Calculated properties

a learned potential, on a structure that the potential relaxed and DFT didn't gives TiGeSi [Cmcm] a V_MLIP (MLIP-relaxed geometry, not DFT-relaxed) of 15.04 A^3/atom, an E_f (MLIP energy and geometry, not DFT-relaxed) of -0.422 eV per atom and a MLP-predicted formation energy with respect to competing phases for a structure relaxed by the MLP only, without DFT of 50 meV atom⁻¹.
r2SCAN meta-GGA gives Be2TiC2 [I4/mmm, no. 139] an E_f of -0.11 eV per atom.
r2SCAN meta-GGA gives ZrHfC2 [P4/mmm] (on the lattice of ZrTaC2) a bulk modulus B0 of 305 GPa.
r2SCAN meta-GGA predicts that Th5Sn3B [P63/mcm] has an E_f of -0.60 eV per atom.